Calculated properties

Within r²SCAN+rVV10, CsAg2TcBr8 (P-1) is found to have a unit cell volume (12 atoms) of 376.8 Å³ and a volume per atom of 31.40 Å³.

PbNbNO2 (I4cm) was studied in MACE-MPA-0 (machine-learned potential) (remark: doubtful: it relaxed to a cell whose proportions differ from the given one's by over 8%), where its unit cell volume (20 atoms) equals 282.3 Å³.

Ca2Sc2O5 (C2/m) was studied in r²SCAN, where its unit-cell volume (144 atoms) equals 1930 Å³.

Zr4Ta4Rh (I4/mmm) was studied in PET-OMat-S (machine-learned potential), where its conventional cell volume (Z = 2) equals 349.4 Å³.

Within BEEF-vdW, Se (Cmme) is found to have a cell volume (8 atoms) of 287.4 Å³.

PdCoNi2 (F-43m) was studied in EAM (force field), where its unit-cell volume equals 195.9 Å³ and its number of formula units Z equals 4.

Within r²SCAN, MgPd2Al (Fm-3m) is found to have a cell volume V (Z = 4) of 236.7 Å³.

Within HSE06, CaZn5P4 (P-3m1) is found to have a unit cell volume (Z = 1) of 180.9 Å³ and a volume per atom of 18.09 Å³.

omeiite (OsAs2) (Pnnm) was studied in revPBE, where its unit cell volume equals 105.5 Å³, its number of formula units Z equals 2 and its volume per atom equals 17.58 Å³.

Cu8Al3 (C2/m) was studied in SevenNet-0 (machine-learned potential), where its cell volume equals 274.0 Å³, its number of atoms in the cell equals 22 and its volume per atom equals 12.45 Å³.

Within AM05, rock salt ZnS (Fm-3m) is found to have a cell volume V of 126.0 Å³ and a number of atoms in the cell of 8.

Within r²SCAN, TaSn2 (P6422) is found to have a cell volume V (Z = 3) of 185.3 Å³.

TiGeSi (C2/c) was studied in PET-MAD-S 1.6 (machine-learned potential), where its conventional cell volume (12 atoms) equals 177.9 Å³.

SrIn2Ga2 (I4/mmm) was studied in r²SCAN, where its cell volume equals 246.6 Å³ and its number of formula units Z equals 2.

AuPb3 (I-42m) was studied in r²SCAN, where its unit cell volume (32 atoms) equals 880.0 Å³.

ordered Ge0.75Si0.25 (C2/m) was studied in PBEsol, where its conventional cell volume equals 354.8 Å³ and its number of atoms in the cell equals 16.

Within PET-MAD-S 1.6 (machine-learned potential), Ti2Mg (C2/m) is found to have a cell volume of 113.8 Å³, a number of atoms in the cell of 6 and a volume per atom of 18.96 Å³.

ZrTaSnSe6 (P3m1) was studied in r²SCAN+D3(BJ), where its volume of the unit cell equals 220.8 Å³ and its number of formula units Z equals 1.

Within HSE06, CuInS2 (C2/m) is found to have a cell volume (Z = 2) of 183.4 Å³ and a volume per atom of 22.93 Å³.

CaMg4NbO6 (C2/m) was studied in PBEsol, where its cell volume V (Z = 2) equals 249.9 Å³.

Within PET-OMAD-S+D3(BJ) (machine-learned potential), Al4PAs2Sb (Amm2) is found to have a cell volume of 368.2 Å³ and a number of formula units Z of 2.

Ba2GeSb2 (P2_1/c) was studied in r²SCAN+rVV10, where its volume of the conventional unit cell (20 atoms) equals 725.6 Å³.

Na5NpO6 (C2/m) was studied in PET-OMat-S+D3(BJ) (machine-learned potential), where its volume of the conventional unit cell equals 305.3 Å³, its number of formula units Z equals 2 and its volume per atom equals 12.72 Å³.

CaCl2-type CaBr2 (Pnnm) was studied in MACE-MPA-0+D3(BJ) (machine-learned potential), where its unit cell volume (6 atoms) equals 190.9 Å³ and its volume per atom equals 31.81 Å³.